{"compound": "ZnSiO3", "space_group": "R-3c", "method": "MACE-MPA-0 (machine-learned potential)", "remark": "without LO-TO splitting", "ω_max(Γ) [cm⁻¹]": 797}